Simulation summary

Formula  Symmetry  Case  Theory  Result  lab value
Lu2FeIn  P4/mmm  in the Sc2FeIn lattice  PBEsol+DMFT  electronic heat capacity coefficient γ 5.176 mJ/(mol K²)  -
MgScIrRh  F-43m  -  PBEsol+DMFT  electronic heat capacity coefficient γ 4.196 mJ/(mol K²)  -
KMnF4  P21/c  -  r²SCAN+U  isochoric heat capacity (50 K) 30.6 J/(mol K); isochoric heat capacity (100 K) 71.4 J/(mol K); isochoric heat capacity (200 K) 111.0 J/(mol K); isochoric heat capacity (298 K) 127.8 J/(mol K); isochoric heat capacity (600 K) 143.4 J/(mol K); isochoric heat capacity (1000 K) 147.0 J/(mol K)  -
Y2Co2In  Immm  in the Y2Ir2In lattice  PBEsol+DMFT  electronic heat capacity coefficient γ 19.495 mJ/(mol K²)  -
Y2AgGe  P21/m  -  DFT (r2SCAN)  energy above hull 64 meV/atom; cohesive energy 4.41 eV/atom; states at Fermi level 0.55 per eV per atom; unenhanced Sommerfeld coefficient 5.16 mJ/(mol K²); density 6.20 g/cm³  -
Mg4CdTe5  P3m1  -  r²SCAN+rVV10  isochoric heat capacity (50 K) 102 J/(mol K); isochoric heat capacity (100 K) 169 J/(mol K); isochoric heat capacity (200 K) 221 J/(mol K); isochoric heat capacity (298 K) 236 J/(mol K); isochoric heat capacity (600 K) 246 J/(mol K); isochoric heat capacity (1000 K) 248 J/(mol K)  -
Ba2SrB6O12  R-3c  -  DFT (r2SCAN)  vibrational entropy (50 K) 40 J/(mol K); vibrational entropy (100 K) 124 J/(mol K); vibrational entropy (200 K) 265 J/(mol K); vibrational entropy (298 K) 378 J/(mol K); vibrational entropy (600 K) 640 J/(mol K); vibrational entropy (1000 K) 874 J/(mol K)  -
NaCuIn2Te4  I-42m  element: Cu  r²SCAN+rVV10, harmonic  ratio of the lowest phonon gap's upper edge to its lower (1 if there is no gap) by r2SCAN 1.09; zero-point energy by r2SCAN 21.6 meV per atom; vibrational entropy at 298 K by r2SCAN 357.6 J/(mol K); mean frequency of Cu's vibrations by r2SCAN 120 cm⁻¹; mean force constant of Cu by r2SCAN 63 N/m; root-mean-square displacement of Cu along one axis at 0 K by r2SCAN 0.0563 Å  -
GdScSi  I4/mmm  -  DFT (r2SCAN)  energy above hull 0.0 meV/atom; cohesive energy 4.97 eV/atom; states at Fermi level 0.45 per eV per atom; unenhanced Sommerfeld coefficient 3.18 mJ/(mol K²); density 5.49 g/cm³  -
Sc2MgRh4Al  P4/mmm  -  DFT (r2SCAN)  energy above hull 3 meV/atom; cohesive energy 5.40 eV/atom; states at Fermi level 0.30 per eV per atom; unenhanced Sommerfeld coefficient 5.76 mJ/(mol K²); density 7.55 g/cm³  -
Co2B  I4/mcm  -  PBEsol+DMFT  electronic heat capacity coefficient γ 32.01 mJ/(mol K²)  Sommerfeld coefficient 13.401 mJ/(mol K²)
Ag3Au3Al2  P-62m  -  DFT (r2SCAN)  energy above hull 6 meV/atom; cohesive energy 3.49 eV/atom; states at Fermi level 0.23 per eV per atom; unenhanced Sommerfeld coefficient 4.40 mJ/(mol K²); density 11.91 g/cm³; formation energy with spin-orbit coupling -0.242 eV/atom  -
BaCuIn2Sn  I4mm  -  DFT (r2SCAN)  energy above hull 9 meV/atom; cohesive energy 3.25 eV/atom; states at Fermi level 0.35 per eV per atom; unenhanced Sommerfeld coefficient 4.10 mJ/(mol K²); density 6.88 g/cm³; formation energy with spin-orbit coupling -0.459 eV/atom  -
TaMoAs2  Imm2  (100) in-plane biaxial strain of +2%  PBEsol+DMFT  electronic heat capacity coefficient γ 3.764 mJ/(mol K²)  -
Pd5Sb2Se2  C2/m  -  DFT (r2SCAN)  energy above hull 120 meV/atom; cohesive energy 3.72 eV/atom; states at Fermi level 0.42 per eV per atom; unenhanced Sommerfeld coefficient 9.00 mJ/(mol K²); density 8.60 g/cm³; formation energy with spin-orbit coupling -0.307 eV/atom  -
HfFeRhGa  F-43m  -  DFT (r2SCAN)  energy above hull 107 meV/atom; cohesive energy 5.37 eV/atom; states at Fermi level 0.10 per eV per atom; unenhanced Sommerfeld coefficient 0.92 mJ/(mol K²); density 11.69 g/cm³; formation energy with spin-orbit coupling -0.552 eV/atom  -